Computed values

[MACE-MPA-0 (machine-learned potential)] Na2TaBiO6 (space group P4/mmm): conventional cell volume = 136.5 Å³, number of formula units Z = 1
[r2SCAN+rVV10] C₂₀H₁₄ClNO₂ (space group P1̄, triclinic): unit cell volume (76 atoms) = 764.6 Å³
[PBEsol] Sr₃Al₂Ge₄ (space group C2/m, monoclinic): unit cell volume (Z = 2) = 430.1 Å³
[CHGNet 0.3.0 (machine-learned potential)] CoNiO₃ (space group R3̄, rhombohedral): cell volume (hexagonal axes, 30 atoms) = 283.2 Å³, volume per atom = 9.440 Å³
[rev-vdW-DF2] rock-salt SnS (space group Fm3̄m, cubic): unit cell volume = 205.2 Å³, number of formula units Z = 4
[HISS] Si₆GeCSn₄ (space group C2, monoclinic): cell volume (Z = 2) = 533.6 Å³
[GFN1-xTB (tight binding)] Ga3InO6 (space group P1): volume of the unit cell = 125.5 Å³, number of atoms in the cell = 10, volume per atom = 12.55 Å³
[r²SCAN] Sr2CaPBi (space group P4/mmm): unit cell volume = 180.1 Å³, number of formula units Z = 1